Calculated properties

compound & space group & functional & remark & result \\
\hline
tetragonal Ba2PdPt3Sb4 & #115 & DFT-r2SCAN & - & density 9.91 g/cm³ \\
tetragonal LuNaRhSb & #93 & DFT-r2SCAN & - & density 8.390 g/cm³; mean distance to the nearest neighbour 2.895 Å; lattice constant a 7.368 Å; lattice constant c 6.164 Å \\
monoclinic Ho2NiSi & #11 & DFT-r2SCAN & - & density 8.31 g/cm³; energy above competing phases 30 meV/atom; states at Fermi level 0.32 per eV per atom \\
a-Ti18.8Ba8.4Nb7.7O65.2 & - & r2SCAN+rVV10 & a learned potential made the glass & density 4.486 g/cm³; Young's modulus 75.547 GPa; mean coordination of the cations 6.217; mean bond length 2.222 Å; formation energy -3.257 eV/atom \\